First-principles data

RPBE run on L12 yttrium trialuminide (space group Pm-3m, cubic) (remark: −1.78 eV on another face) finished: RPBE ΔE_ads(*O) = -1.57 eV
RPBE run on LaZn11 (space group I4_1/amd, tetragonal), (210) facet (remark: relaxed again to a volume 8% larger than its try's) finished: RPBE ΔE_ads(*O) = -0.78 eV, RPBE adsorption energy of CO = -0.57 eV, ΔE(*O) − ΔE(*CO) (GGA-RPBE) = -0.21 eV
RPBE run on ZrTiW4 (space group F-43m) finished: RPBE ΔE_ads(*O) = -2.98 eV